Task: estimate the r²SCAN result for TaPd6Sb in P4/mmm.
Answer: formation energy relative to the convex hull 43 meV/atom, crystal binding energy relative to isolated atoms 4.80 eV per atom, electronic density of states at the Fermi level N(E<sub>F</sub>) 0.62 per eV per atom, band-structure Sommerfeld coefficient γ<sub>band</sub> 11.60 mJ/(mol K²), density 12.36 g/cm3 and energy of formation including the spin-orbit interaction -0.412 eV per atom